Simulation summary

## thallium barium telluride Tl4BaTe3 (space group P4/ncc)
r²SCAN+rVV10 results
ρ_calc: 7.86 g/cc
cohesive energy per atom: 3.17 eV per atom